Simulation summary

Formula & Space group & Theory & Result \\
\hline
AlTa6SiC4 & P-6m2 & DFT (PBEsol) & volume of the unit cell 154.4 Å³; number of atoms in the cell 12; volume per atom 12.87 Å³ \\
ordered In0.25Ga1.75O3 & P-1 & r2SCANh & volume of the unit cell (40 atoms) 433.2 Å³ \\
NbCaO3 & Pnma & DFT (r2SCAN) & conventional cell volume (Z = 4) 244.6 Å³ \\
Ti5Co3 & P4/mmm & DFT (r2SCAN) & volume of the unit cell 113.5 Å³; number of atoms in the cell 8 \\
YCaB4C4 & P4/m & DFT (PBEsol) & unit cell volume (Z = 1) 101.5 Å³ \\
La6P5S & C2/m & r2SCAN+rVV10 & unit cell volume 654.0 Å³; number of formula units Z 2 \\
ZnPd2CaSr & Imm2 & hybrid DFT (HSE06) & unit cell volume (Z = 2) 231.4 Å³ \\
V2CrO3 & P4/mmm & DFT (PBE) & unit-cell volume (6 atoms) 59.58 Å³ \\
Ta4NbP5 & P-6m2 & DFT (PBEsol) & unit cell volume 155.0 Å³; number of formula units Z 1 \\
AlAgSe2O8 & C2/m & DFT (PBEsol) & cell volume V (Z = 2) 317.0 Å³ \\
Al4Zn6Co3 & P6_3/mmc & DFT (PBE) & volume of the conventional unit cell 361.7 Å³; number of formula units Z 2 \\
Ge4Sn3C & Pm & DFT (PBEsol) & cell volume V 189.4 Å³; number of formula units Z 1 \\